LaNiO3 [R-3c]; DFT (PBEsol) (remark: the magnetic order is undecided); total magnetization: 0.1 μB per formula unit
Fe6CoPt2Ni [P4mm]; r²SCAN+rVV10 (remark: another spin order may be lower); total magnetization: 21.16 μB per formula unit
Pt2BeGa2Si [P-4m2]; r2SCAN meta-GGA; total magnetization: 0.00 μB per formula unit
CrPd6Ru2 [Immm]; MS-B86bl (remark: doubtful); total magnetization: 0.22 μB per formula unit